{"formula": "BaGd₂S₄", "sg": "Pnma", "xc": "r2SCAN+rVV10", "number of 5p electrons per barium atom in filled states": 6.0, "occupied Ba 5p band center relative to the valence band maximum [eV]": -11.93, "number of 5d electrons per gadolinium atom in filled states": 1.8, "number of 4f electrons per gadolinium atom in filled states": 7.1, "occupied Gd 4f band center relative to the valence band maximum [eV]": -3.96, "number of 3p electrons per sulfur atom in filled states": 4.9}